Calculated properties

compound  space group  method  ΔE_hull [meV per atom]  cohesive energy Ec [eV per atom]  density of states at the Fermi level [per eV per atom]  bare linear specific-heat coefficient γb [mJ/(mol K²)]  density [g/cm3]
Al1 Rh1 V6  Pm3̄, #200  DFT (r2SCAN)  40  4.92  0.92  17.36  6.72
CoCu14Ga  Amm2  DFT (r2SCAN)  35  3.87  0.32  12.0  9.13